CdSnTeO6 in P312 by AM05 (remark: doubtful: it includes the strain energy of another functional's geometry) -> formation energy per atom -1.16 eV atom⁻¹
gadolinium orthosilicate (Gd2SiO5) in C2/c by HSE06 hybrid DFT -> high-frequency relative permittivity 3.28, index of refraction (n) 1.81, linear birefringence 0.034, below-bandgap Fresnel reflectance 0.083, electronic polarisability 11.5 Å³ per formula unit; vs lab value: Gd2SiO5 (P21/c): refractive index = 1.85 (298 K, Ce-activated)
CaCuO2(001) in Cmmm, outermost layer half a plane of Ca, subsurface CuO2, from the bulk band edges by r2SCAN meta-GGA (remark: The ionisation energy lies outside the usual range, so it may be wrong) -> surface ionization potential 1.19 eV
a-In0.1429Ga0.1429Zn0.1429O0.5714, chromium on the indium site (Cr_{In}), site-averaged, E_F at the VBM, referenced to bcc Cr and tetragonal In by r2SCAN meta-GGA (remark: the same calculation in HSE06 failed its lab check; a learned potential made the glass; only 2 of 6 sites gave a value) -> formation energy of the defect with charge -1 1.81 eV
Sr2MnAlS5 in P1 by r2SCAN meta-GGA -> energy above the ground-state hull 52 meV/atom, cohesive energy of the solid 4.48 eV atom⁻¹, calculated density 3.44 g/cc
LaV2O6(IO3) in Pbcm, interstitial V by r²SCAN with HSE06 band edges (remark: further charges may be stable) -> transition level ε(4+/5+) measured from the VBM 1.25 eV, transition level ε(4+/5+) measured down from the CBM 2.71 eV, transition level ε(2+/4+) measured from the VBM 2.01 eV, transition level ε(2+/4+) measured down from the CBM 1.94 eV, transition level ε(+/2+) measured from the VBM 2.22 eV, transition level ε(+/2+) measured down from the CBM 1.73 eV
Se2S in C2 by rVV10 (remark: doubtful: it relaxed to a cell whose proportions differ from the given one's by over 8%) -> calculated minimum vertical band gap 1.038 eV
CoAuF6 in P-1 by HSE06 hybrid DFT -> maximum absolute local magnetic moment on Co (atomic-sphere integration) 3.04 Bohr magnetons, maximum absolute local magnetic moment on F (atomic-sphere integration) 0.21 Bohr magnetons